Computed values

simmonsite (Na2LiAlF6), CB electrons | HSE06+SOC | Seebeck coefficient S at T = 600 K and doping concentration 1e+18 cm⁻³: -514 μV K⁻¹ | Seebeck coefficient S at T = 600 K and doping concentration 1e+19 cm⁻³: -318 μV K⁻¹ | Seebeck coefficient S at T = 600 K and doping concentration 1e+20 cm⁻³: -139 μV K⁻¹
RhSn [P213], CB electrons | HSE06+SOC | Seebeck coefficient S at T = 600 K and doping concentration 1e+18 cm⁻³: 44 μV K⁻¹ | Seebeck coefficient S at T = 600 K and doping concentration 1e+19 cm⁻³: 43 μV K⁻¹ | Seebeck coefficient S at T = 600 K and doping concentration 1e+20 cm⁻³: 41 μV K⁻¹ | Seebeck coefficient S at T = 600 K and doping concentration 1e+21 cm⁻³: -20 μV K⁻¹
TlBe2F5 [C2/c], electrons | HSE06+SOC | Seebeck coefficient S at T = 600 K and doping concentration 1e+18 cm⁻³: -561 μV K⁻¹ | Seebeck coefficient S at T = 600 K and doping concentration 1e+19 cm⁻³: -364 μV K⁻¹ | Seebeck coefficient S at T = 600 K and doping concentration 1e+20 cm⁻³: -177 μV K⁻¹
ThSiS [I4/mmm], hole carriers | HSE06+SOC | Seebeck coefficient S at T = 600 K and doping concentration 1e+18 cm⁻³: 70 μV K⁻¹ | Seebeck coefficient S at T = 600 K and doping concentration 1e+19 cm⁻³: 70 μV K⁻¹ | Seebeck coefficient S at T = 600 K and doping concentration 1e+20 cm⁻³: 70 μV K⁻¹